First-principles data

- orthorhombic Hg2S3Zn [No. 36], (010) face, S termination above Hg2ZnS2: r²SCAN tensile surface stress averaged over directions 0.0 N/m
- rock salt yttrium monotelluride [No. 225], (100) face, YTe termination above YTe: r2SCAN+rVV10 tensile surface stress averaged over directions 3.0 N/m
- monoclinic BiIrO6Sr2 [No. 14], (111) face, O termination above O and 2 O: r²SCAN tensile surface stress averaged over directions 0.6 N/m
- GdNiP [P63/mmc], (0001) surface, ending in half a plane of Gd over NiP, pattern: 1 of 2 that end so: r²SCAN tensile surface stress averaged over directions 0.2 N/m
- rhombohedral HfN2Sc [No. 166], (0001) face, half a layer of Sc termination above N: r²SCAN tensile surface stress averaged over directions 0.0 N/m
- tetragonal NdRh2Si2 [No. 139], (103) face, Rh termination above Si: r²SCAN tensile surface stress averaged over directions 0.1 N/m
- tetragonal Ni2Si2Th [No. 139], (103) face, Ni termination above Si: r²SCAN tensile surface stress averaged over directions -0.1 N/m
- B20 GeRu, (110) face, Ge termination above GeRu: r²SCAN tensile surface stress averaged over directions 3.5 N/m
- C15 HfNi2, (100) face, half a layer of Hf termination above 2 Ni: r²SCAN tensile surface stress averaged over directions 1.8 N/m
- USbTe [P4/nmm], (001) surface, ending in Te over U: r2SCAN+rVV10 tensile surface stress averaged over directions 1.8 N/m
- orthorhombic AlCZr3 [No. 63], (010) face, half a layer of Al termination above 2 Zr: r²SCAN tensile surface stress averaged over directions 2.2 N/m
- rhombohedral F6LiRu [No. 148], (01-12) face, F termination above 2 F: r²SCAN tensile surface stress averaged over directions 0.2 N/m
- trigonal Hf2N4Ti3 [No. 164], (10-13) face, Ti termination above HfN2, Ti and HfN2: r²SCAN tensile surface stress averaged over directions 3.2 N/m
- hexagonal In2Pt3 [No. 194], (0001) face, In termination above 3 Pt: r²SCAN tensile surface stress averaged over directions 2.2 N/m
- tetragonal CaGe2Zn2 [No. 139], (101) face, half a layer of Ca termination above Zn: r²SCAN tensile surface stress averaged over directions 0.9 N/m
- monoclinic Ba5LaO6 [No. 12], (001) face, half a layer of Ba termination above 3 O: r²SCAN tensile surface stress averaged over directions 0.2 N/m
- orthorhombic CuSbSe [No. 62], (201) face, Cu termination above Sb: r²SCAN tensile surface stress averaged over directions 0.4 N/m
- triclinic Cs2PSe5 [No. 2], (001) face, Se termination above Cs: r2SCAN+rVV10 tensile surface stress averaged over directions 0.0 N/m
- tetragonal CdMgTe2 [No. 122], (110) face, CdMgTe2 termination above CdMgTe2: r2SCAN+rVV10 tensile surface stress averaged over directions 0.2 N/m
- AgHgVO4 [C2], (10-1) surface, ending in O over O: r²SCAN tensile surface stress averaged over directions -0.1 N/m